r²SCAN+U+rVV10 run on CuAl2Si4O12 (C2) (remark: the magnetic order is undecided) finished: total magnetic moment per formula unit = 1.00 μB
LDA run on DyInLi2 (Fm-3m) (remark: another spin order may be lower) finished: total magnetic moment per formula unit = 4.76 μB
GGA-PBEsol run on BaMo6N39Ti30 (P-31m) finished: total magnetic moment per formula unit = 0.00 μB
r²SCAN+U run on CuFeKO8P2 (P21/c) finished: total magnetic moment per formula unit = 0.00 μB
RPBE run on blue bronze K3Mo10O30 finished: total magnetic moment per formula unit = 0.00 μB
r²SCAN+rVV10 run on KNi4Se2 (Cmmm) (remark: the magnetic order is undecided) finished: total magnetic moment per formula unit = 2.71 μB
r²SCAN run on Bi5Co6Mn8Si4 (Cmmm) finished: total magnetic moment per formula unit = 0.00 μB
GGA-PBE run on CaEuGd2O5 (Cmcm) finished: total magnetic moment per formula unit = 0.00 μB
r²SCAN run on DyLuIrAu (F-43m) (remark: 4f moments left out) finished: total magnetic moment per formula unit = 0.00 μB
r²SCAN run on GdPtGa (P-62m) finished: total magnetic moment per formula unit = 7.40 μB
r²SCAN+rVV10 run on RbKSnI6 (I-4) finished: total magnetic moment per formula unit = 0.00 μB
vdW-DF-cx run on Co3Ni2Ru (P3m1) (remark: another spin order may be lower) finished: total magnetic moment per formula unit = 5.72 μB
GGA-PBEsol run on CoCu6Ni (P-6m2) (remark: another spin order may be lower) finished: total magnetic moment per formula unit = 1.64 μB
r²SCAN+rVV10 run on Cl3Sn (P31c) finished: total magnetic moment per formula unit = 0.00 μB
r²SCAN run on Ba3O7Ru2 (I4/mmm) finished: total magnetic moment per formula unit = 4.34 μB
GGA-PBE run on B4Co3Nb (P63/m) finished: total magnetic moment per formula unit = 0.66 μB